{"formula": "Ca4In3Ge", "sg": "Pmm2", "xc": "r2SCAN", "bulk elastic modulus [GPa]": 38}
{"formula": "ScCu5", "sg": "P6/mmm", "xc": "r2SCAN", "intensity reflection coefficient at 450 nm [%]": 51, "intensity reflection coefficient at 550 nm [%]": 56, "intensity reflection coefficient at 633 nm [%]": 60, "intensity reflection coefficient at 650 nm [%]": 61}